Formula, Symmetry, Case, Functional, Remark, Result
C₁₁H₁₃N₅, C2/c, -, r²SCAN+rVV10, -, n-type DOS effective mass 2.7 mₑ; conduction band effective density of states Nc at room temperature 1.1e+20 cm^-3; energy separation to the next conduction band 0.00 eV; valence-band hole effective mass 3.7 mₑ; hole density-of-states effective mass 3.7 mₑ; Nv at room temperature 1.8e+20 cm^-3
CrRh₁₂Zn₃, P4/mmm, -, r2SCAN, -, closest Cr–Rh contact distance 2.66 Å; minimum Rh–Rh interatomic distance 2.66 Å; closest Rh–Zn contact distance 2.68 Å
Sc₄SiN₃, P6₃/mmc, -, r2SCAN, -, 3d-projected electron count per Sc site in the occupied bands 1.6; DOS-weighted average of E − EF over occupied Sc 3d states -3.39 eV; 3p-projected electron count per Si site in the occupied bands 3.0; DOS-weighted average of E − EF over occupied Si 3p states -2.59 eV; 2p-projected electron count per N site in the occupied bands 4.2; DOS-weighted average of E − EF over occupied N 2p states -3.93 eV
K₂Cu₂NpTe₄, C2/m, -, r²SCAN+rVV10, -, cohesive energy 3.69 eV per atom; mass density 5.93 g cm⁻³; formation energy E_f calculated with spin–orbit coupling (SOC) -0.894 eV per atom
Ra₂Ca₂Bi₂S, I4/mmm, -, r²SCAN shifted to the HSE06 gap+SOC, -, "calculated absorption onset energy minus bandgap 0.11 eV; E_onset (direct absorption, α = 10/μm) 1.53 eV; coefficient of direct absorption for 589 nm light 28 per μm; maximum theoretical PV efficiency for a 0.5-micrometer-thick absorber (direct absorption only) 11.6 %"
HfSiO₄, Cmmm, "+2.4% biaxial strain in (010), no Poisson relaxation", PBEsol, -, calculated lowest direct bandgap 1.703 eV
Ca₂Pd₁₅Ag₂, R3̄m, -, r2SCAN, -, C_abs/V of a small sphere in water (400–700 nm) 20 μm²/μm³; C_abs/V of a small sphere in water (700–1350 nm) 4.4 μm²/μm³
K2ThSeS2, C2/m, "Y on Th's site, in the growth that favours it most", r²SCAN+rVV10 with HSE06 band edges, -, formation energy at the VBM for charge state +1 0.43 eV; formation energy at the VBM for charge state 0 0.93 eV; formation energy at the VBM for charge state -1 1.99 eV
La₂Rh₅Sb₂, P4/mmm, -, r2SCAN, -, mean imaginary dielectric constant ε₂ due to interband transitions at wavelengths of 800 to 2500 nm 46
K₃Ti(O₂)₂F₃, Cmcm, -, r2SCAN, -, energy above the hull (EAH) 68 meV atom⁻¹; cohesive energy 4.39 eV per atom; mass density 2.81 g cm⁻³
Li₂CaI₄, C2/m, -, PBEsol, -, direction-averaged hole mass mh (harmonic mean) 0.737 mₑ; Hill-averaged shear modulus GH 5.31 GPa; E_Hill 13.99 GPa; isotropic Poisson ratio (VRH) 0.317; aggregate compressional wave velocity VP 2.287 km/s
KAg₂AsO₄, I4̄2m, -, r2SCAN, has imaginary modes, "clamped-ion dielectric permittivity ε(∞) 3.76; index of refraction (n) 1.94; n_max − n_min 0.062; sub-gap reflectivity R 0.102; electronic polarizability 14.0 Å³ per formula unit; ωLO,max 811 cm-1"